Calculated properties

Q: What does r²SCAN+rVV10 give for Cs$_{4}$Sn$_{3}$Br$_{10}$ (I4/mmm)?
A: The conduction-band effective mass parallel to the ab plane is 0.17 m_0 and the effective mass of electrons along the crystallographic c axis is 12 m_0.

Task: estimate the r²SCAN result for CsRb$_{4}$F$_{5}$ (C2/m).
Answer: effective mass m$_{n}$* for electrons 18° away from the a axis 0.48 m_0 and electron mass transverse to that direction 0.47 m_0

Task: estimate the r²SCAN result for La12SnGe4S28 (P1).
Answer: m$_{e}$* (21° from [111]) 2.5 m_0, m$_{e}$* (19° from [1$\bar{1}$$\bar{1}$]) 2.7 m_0 and m$_{e}$* at 9° from b 7.3 m_0

Task: estimate the r²SCAN result for Li$_{3}$RhO$_{4}$ (C2/m).
Answer: m$_{e}$*[010] 6.1 m_0 and effective mass m$_{n}$* for electrons 6° away from the a axis 15 m_0

Task: estimate the r²SCAN result for ZrGeO4 (I41/a).
Answer: conduction-band effective mass parallel to the ab plane 0.91 m_0 and effective mass of electrons along the crystallographic c axis 3.7 m_0

Q: What does r²SCAN+U+rVV10 give for Tl$_{2}$VBr$_{4}$Cl$_{2}$ (C2/m)?
A: The effective mass m$_{n}$* for electrons 10° away from the a axis is 4.0 m_0, the electron effective mass in a direction tilted 10 degrees from the perpendicular to the ab plane is 7.7 m_0 and the m$_{e}$*[010] is 10 m_0.

Task: estimate the r²SCAN result for NaSeF$_{5}$ (Pnma).
Answer: m$_{e}$*[010] 6.7 m_0, effective mass of electrons along the crystallographic c axis 8.7 m_0 and electron mass parallel to the a-axis 8.8 m_0

Q: What does r²SCAN+rVV10 give for Rb$_{2}$AuBr (Cmcm)?
A: The electron mass parallel to the a-axis is 0.31 m_0 and the effective mass of electrons along the crystallographic c axis is 0.52 m_0.

Task: estimate the r²SCAN result for SrHfGeO$_{5}$ (C2/c).
Answer: m$_{e}$*[010] 0.41 m_0, electron mass in a direction 18° away from the perpendicular to the b–c plane 0.44 m_0 and electron effective mass at 18° from the c axis 0.55 m_0

Q: What does r²SCAN give for NASICON-type silver zirconium phosphate?
A: The conduction-band effective mass parallel to the ab plane is 6.5 m_0 and the effective mass of electrons along the crystallographic c axis is 3.4 m_0.

Task: estimate the r²SCAN result for CuZnMo$_{2}$O$_{8}$ (P1).
Answer: effective mass m$_{n}$* for electrons 4° away from the a axis 17 m_0 and m$_{e}$* (17° from [111]) 28 m_0

Q: What does r²SCAN+rVV10 give for C13H8AgF3N2O3S2 (P-1)?
A: The conduction-band effective mass 19° off the ac-plane normal is 14 m_0 and the electron effective mass at 17° from the c axis is 37 m_0.